Computed values

Cs2I6LiY (Fm-3m) by DFT (LDA) → cell volume V (Z = 4) 1541 Å³, volume per atom 38.53 Å³
BC4N (P3m1) by r2SCANh → cell volume V (12 atoms) 68.52 Å³
Lu2Mn3NiGe4 (C222) by MACE-MPA-0 (machine-learned potential) → cell volume V 324.8 Å³, number of formula units Z 2
Cr3Fe2K2O9 (P-3m1) by r2SCAN+U → cell volume V 207.4 Å³, number of formula units Z 1, volume per atom 12.96 Å³
CdTe3Zn2 (Cmc2_1) by SevenNet-0+D3(BJ) (machine-learned potential) → cell volume V 724.5 Å³, number of atoms in the cell 24, volume per atom 30.19 Å³
MnS (R-3m) by DFT-PBE → cell volume V (hexagonal axes, Z = 3) 101.4 Å³
AlNb6Ta (Pm-3) by DFT-r2SCAN → cell volume V (Z = 1) 143.1 Å³
Ca2GeHg (Fm-3m) by DFT-HSE06 → cell volume V (Z = 4) 412.4 Å³, volume per atom 25.77 Å³
GaHf2In (P4/mmm) by DFT-PBEsol → cell volume V 76.94 Å³, number of formula units Z 1
AlCr8HfTa2 (P3m1) by DFT-r2SCAN → cell volume V 163.6 Å³, number of atoms in the cell 12, volume per atom 13.63 Å³
Hf4Sb2O13 (Ima2) by r2SCANh → cell volume V 829.9 Å³, number of formula units Z 4
Bi2Ga2InP (I-4m2) by DFT-r2SCAN → cell volume V (Z = 2) 355.3 Å³
P2PtSi3 (P1) by r2SCAN+rVV10 → cell volume V (12 atoms) 204.5 Å³
GaInS2 (I4/mcm) by DFT (LDA) → cell volume V 344.5 Å³, number of formula units Z 4
Ge2O6Sn (C2/c) by MACE-MPA-0 (machine-learned potential) → cell volume V (Z = 4) 499.0 Å³
A15 PdTi3 by DFT-PBEsol → cell volume V 124.7 Å³, number of formula units Z 2
O6ReSb (P4/mmm) by DFT-r2SCAN → cell volume V (Z = 1) 109.2 Å³
AlBGaIn2Sb5 (C2) by PET-OMat-S (machine-learned potential) → cell volume V 1190 Å³, number of atoms in the cell 40, volume per atom 29.76 Å³
Hf5Hg3 (P4/mmm) by DFT-r2SCAN → cell volume V 170.3 Å³, number of atoms in the cell 8
NiSc4Te2 (I4/mcm) by DFT-PBE → cell volume V 644.6 Å³, number of formula units Z 4
HfLaNbO5 (Pbam) by DFT-r2SCAN → cell volume V (Z = 4) 438.4 Å³, volume per atom 13.70 Å³
Pb5S4Se (C2/m) by DFT-r2SCAN → cell volume V 544.2 Å³, number of formula units Z 2
AuBaPd (P-6m2) by DFT-r2SCAN → cell volume V (Z = 1) 81.87 Å³, volume per atom 27.29 Å³
Hg2IrMo2Ni3 (I4mm) by DFT-PBEsol → cell volume V (Z = 2) 229.3 Å³
AlNb3O6 (C2/m) by DFT-r2SCAN → cell volume V 220.6 Å³, number of atoms in the cell 20, volume per atom 11.03 Å³
AmFr3O6Sb2 (P-3m1) by DFT-r2SCAN → cell volume V 288.1 Å³, number of atoms in the cell 12
Ca3La3(BO3)5 (P63mc) by DFT-r2SCAN → cell volume V 612.6 Å³, number of formula units Z 2
BaCaF4 (R-3m) by SevenNet-0+D3(BJ) (machine-learned potential) → cell volume V (hexagonal axes) 306.1 Å³, number of formula units Z 3
NbO (Pm-3m) by DFT-r2SCAN → cell volume V (Z = 3) 75.00 Å³, volume per atom 12.50 Å³
Cu6Sn5 (C2/c) by DFT-r2SCAN → cell volume V 777.0 Å³, number of atoms in the cell 44
CuAl2-type CuIn2 by vdW-DF-cx → cell volume V 232.8 Å³, number of atoms in the cell 12
Br6In2Zr (P4/mnc) by DFT-PBE → cell volume V (18 atoms) 626.2 Å³